DFT results

Q: What does r2SCAN with HSE06 band edges give for amorphous Al$_2$O$_3$ covered by Ga$_3$Ti (remark: a learned potential made the glass; doubtful)?
A: The E$_F$ − E$_v$ at the interface is 4.26 eV.

Q: What does HSE06+D3 give for BaAg$_2$Te$_2$ (space group #62)?
A: The total magnetic moment per atom is 0.00 μ_B/atom.